DFT results

r²SCAN gives TaFeOsGa in F-43m a conventional cell volume (16 atoms) of 222.9 Å³ and a volume per atom of 13.93 Å³.

vdW-DF-cx gives Ta2CN in Amm2 a conventional cell volume (24 atoms) of 280.8 Å³ and a volume per atom of 11.70 Å³.

LDA predicts that Na2LiRhH6 in Fm-3m has a conventional cell volume of 354.8 Å³ and a number of atoms in the cell of 40.

r2SCAN+rVV10 gives In3SbS4 in P-1 a conventional cell volume of 839.0 Å³, a number of formula units Z of 4 and a volume per atom of 26.22 Å³.

r²SCAN predicts that PdCd in P4/mmm has a conventional cell volume (Z = 1) of 34.11 Å³.

r²SCAN predicts that Pb2OsO4 in P42/mbc has a conventional cell volume of 471.5 Å³, a number of formula units Z of 4 and a volume per atom of 16.84 Å³.

r²SCAN predicts that Fe6Ir2RhAu3 in C2/m has a conventional cell volume of 339.2 Å³ and a number of formula units Z of 2.

PET-OMat-S (machine-learned potential) predicts that LuZr3Al8 in P3m1 has a conventional cell volume (Z = 1) of 217.5 Å³.

r²SCAN gives Li6PS5I in Cc a conventional cell volume of 1047 Å³ and a number of formula units Z of 4.

PBEsol predicts that GaInPAs in Pmm2 has a conventional cell volume of 95.83 Å³ and a number of formula units Z of 1.

r2SCANh gives Ag8BiGa7Se8S8 in P1 a conventional cell volume (Z = 1) of 759.7 Å³.

PET-MAD-S 1.6+D3(BJ) (machine-learned potential) gives SnTiS4 in P3m1 a conventional cell volume of 127.5 Å³ and a number of formula units Z of 1.

SevenNet-0 (machine-learned potential) gives Al8N2AsP3Sb2 in C2 a conventional cell volume (32 atoms) of 627.2 Å³.

MACE-MPA-0 (machine-learned potential) predicts that Mg2HfTiO6 in R3 has a conventional cell volume (hexagonal axes) of 336.4 Å³ and a number of formula units Z of 3.

HSE06 gives Cu23O12 in P-3m1 a conventional cell volume of 465.1 Å³ and a number of atoms in the cell of 35.

r2SCAN+rVV10 predicts that Cd32Be7AuTe40 in I-4 has a conventional cell volume (Z = 2) of 5106 Å³.

r²SCAN predicts that Ba4Ti6CO13 in I4/mmm has a conventional cell volume (48 atoms) of 616.8 Å³.

rev-vdW-DF2 gives Nb3PtS8 in P-3m1 a conventional cell volume of 229.7 Å³, a number of atoms in the cell of 12 and a volume per atom of 19.14 Å³.

r²SCAN predicts that chalcopyrite-type CuPN2 has a conventional cell volume (Z = 4) of 152.6 Å³ and a volume per atom of 9.540 Å³.

rev-vdW-DF2 predicts that Ge3TeCl4 in C2 has a conventional cell volume (Z = 2) of 449.1 Å³ and a volume per atom of 28.07 Å³.

PBE+D3(BJ) predicts that MoReP2Cl2 in P-6m2 has a conventional cell volume of 98.82 Å³, a number of atoms in the cell of 6 and a volume per atom of 16.47 Å³.

r²SCAN predicts that Cs3CuHg2F9 in C2/m has a conventional cell volume of 528.0 Å³, a number of atoms in the cell of 30 and a volume per atom of 17.60 Å³.

HSE06 gives lithium metasilicate in C2/m a conventional cell volume (Z = 4) of 179.3 Å³.

PET-OMat-S (machine-learned potential) predicts that CuAl in Cmcm has a conventional cell volume of 109.3 Å³ and a number of atoms in the cell of 8.

rVV10 gives BaHgS2 in Pmc21 a conventional cell volume (16 atoms) of 458.1 Å³.

optB86b-vdW predicts that AcInSe2 in I41/amd has a conventional cell volume of 517.8 Å³ and a number of formula units Z of 4.

PBE+U predicts that Ca3Ru2MnO9 in P1 has a conventional cell volume (15 atoms) of 179.7 Å³.

r2SCAN+rVV10 predicts that ordered CuTe0.25S0.75 in P-3m1 has a conventional cell volume (16 atoms) of 295.8 Å³.

r²SCAN predicts that SnPbSi2Ge4 in I-4 has a conventional cell volume (Z = 2) of 403.0 Å³ and a volume per atom of 25.18 Å³.

r²SCAN gives Cs2SeI4 in I4/mmm a conventional cell volume of 739.8 Å³ and a number of formula units Z of 2.

HSE06 gives In4N2AsSb in Pmm2 a conventional cell volume (Z = 1) of 179.3 Å³ and a volume per atom of 22.41 Å³.

r²SCAN predicts that CsRbKP in P63mc has a conventional cell volume (8 atoms) of 321.4 Å³ and a volume per atom of 40.18 Å³.